* Cu2AlBSe4 in #82, +3% [001] uniaxial strain, lateral dimensions fixed: DFT (PBEsol) strain-induced change in total energy 6.275 meV/atom, applied uniaxial stress (σ > 0 for tension) 3.507 GPa
* BaGaAlSe4 in #125, +1.5% biaxial (001) strain at constant perpendicular cell length: DFT (PBEsol) strain-induced change in total energy 2.061 meV/atom, direction-averaged in-plane stress σip (positive for tension) 0.927 GPa
* Ta2W4Mo in R-3m, -1.2% uniaxial strain along [0001]: EAM (force field) strain-induced change in total energy 2.490 meV/atom, applied uniaxial stress (σ > 0 for tension) -4.119 GPa
* bilayer nickelate La3Ni2O6, (001)-plane biaxial strain: +2.4%: DFT (r2SCAN) strain-induced change in total energy 15.88 meV/atom, direction-averaged in-plane stress σip (positive for tension) 7.725 GPa
* NiTi in #157, uniaxial strain ε = +1% along [0001]: PET-OMat-S (machine-learned potential) strain-induced change in total energy 0.356 meV/atom, applied uniaxial stress (σ > 0 for tension) 0.855 GPa